| compound | space group | theory | remark | result |
|---|---|---|---|---|
| LaYIr2P2 | Imm2 | r2SCAN | - | net moment per formula unit 0.00 μB |
| Zn2Fe3Ge | R-3m | WC | another spin order may be lower | total magnetic moment per formula unit 5.83 μB |
| NiSb2O6 (nickel antimonate) | P42/mnm | r2SCAN+rVV10 | - | total magnetic moment 2.00 μB/formula unit |
| La4GeBi | P21/m | r2SCAN | - | total magnetic moment per formula unit 0.00 Bohr magnetons |
| MnPt15Se16 | Fmm2 | r2SCAN | - | magnetic moment per formula unit 0.00 μB |
| Fe3S4 (iron(II,III) sulfide) | Fd-3m | LDA | doubtful | net magnetic moment 1.64 μB per formula unit |
| Sr3Mn2P4 | C2/m | r2SCAN | - | net moment per formula unit 0.00 μB |
| InBH4 | P42/nmc | r2SCAN | - | total magnetic moment per formula unit 0.00 μB |